According to DFT (PBE), Y2LiSi2 (space group P4/mbm) has a unit cell volume of 214.2 Å³ and a number of formula units Z of 2.
At the r²SCAN+rVV10 level, Sb2S3 (space group C2/m) shows a unit cell volume (30 atoms) of 763.8 Å³.
At the DFT (PBEsol) level, 2H-Au (remark: doubtful) shows a unit cell volume of 34.02 Å³ and a number of atoms in the cell of 2.
At the r²SCAN+rVV10 level, GdNa3Cl6 (space group R3) shows a unit cell volume (hexagonal axes, 30 atoms) of 770.7 Å³.
According to DFT (r2SCAN), Hg5S2SeTe2 (space group C2/m) has a unit cell volume (20 atoms) of 493.7 Å³ and a volume per atom of 24.68 Å³.
According to DFT (PBEsol), B2 FeCo (space group Pm-3m) has a unit cell volume of 22.18 Å³ and a number of atoms in the cell of 2.
According to DFT (PBEsol), SiSn (space group Pmm2) has a unit cell volume of 214.2 Å³ and a number of formula units Z of 4.
At the HSEsol level, TaScMg (space group I4mm) shows a unit cell volume (Z = 2) of 123.3 Å³ and a volume per atom of 20.55 Å³.